{"formula": "CsRb3Ir2Cl2Br10", "sg": "Pmm2, #25", "xc": "PET-OMat-S (machine-learned potential)", "unit cell volume (18 atoms) [Å³]": 611.8, "volume per atom [Å³]": 33.99}
{"formula": "tantalum niobium sulfide (TaNb3S8)", "sg": "P2/m, #10", "xc": "DFT (LDA)", "unit cell volume [Å³]": 219.5, "number of formula units Z": 1}
{"formula": "Ti4Ru", "sg": "R-3m", "xc": "SevenNet-0 (machine-learned potential)", "unit cell volume (hexagonal axes) [Å³]": 241.8, "number of formula units Z": 3}
{"formula": "orthorhombic MnFeP", "sg": "Pnma", "xc": "DFT-PBE", "unit cell volume [Å³]": 134.9, "number of atoms in the cell": 12}
{"formula": "samarium lutetium gold antimonide (Sm2LuAu3Sb4)", "sg": "I-42d, #122", "xc": "DFT-r2SCAN", "unit cell volume [Å³]": 980.4, "number of formula units Z": 4}
{"formula": "MgH2F4", "sg": "C2/m, #12", "xc": "r2SCAN+rVV10", "unit cell volume (14 atoms) [Å³]": 132.3, "volume per atom [Å³]": 9.450}
{"formula": "gallium aluminum fluoride (GaAlF6)", "sg": "Imma, #74", "xc": "r2SCAN+rVV10", "unit cell volume [Å³]": 473.0, "number of formula units Z": 4}
{"formula": "intermetallic BaCa3Rh", "sg": "Imm2, #44", "xc": "DFT-r2SCAN", "unit cell volume (20 atoms) [Å³]": 748.2, "volume per atom [Å³]": 37.41}
{"formula": "AlB4P4Sb", "sg": "Imm2, #44", "xc": "PET-OMAD-S (machine-learned potential)", "unit cell volume [Å³]": 285.1, "number of formula units Z": 2, "volume per atom [Å³]": 14.25}
{"formula": "antifluorite Mg2Ge", "sg": "Fm-3m, #225", "xc": "WC", "unit cell volume [Å³]": 258.9, "number of atoms in the cell": 12}
{"formula": "rutile VO2", "sg": "P42/mnm, #136", "xc": "BEEF-vdW", "unit cell volume (Z = 2) [Å³]": 60.46}
{"formula": "Y2MgSnO6", "sg": "P4/mmm", "xc": "DFT-PBEsol", "unit cell volume [Å³]": 120.4, "number of formula units Z": 1}